DFT-r2SCAN predicts that La<sub>2</sub>Si<sub>6</sub>O<sub>15</sub> in R-3c has a static dielectric constant of 7.6. DFT-PBEsol predicts that ordered Mg<sub>0.25</sub>Zn<sub>0.75</sub>O in Pm-3m has a static dielectric constant of 20.3. r2SCAN+rVV10 gives cesium sodium lanthanum bromide in I4/m a static dielectric constant of 7.3. r2SCAN+rVV10 gives ZnBr<sub>3</sub>Cl in Pmma a static dielectric constant of 7.4.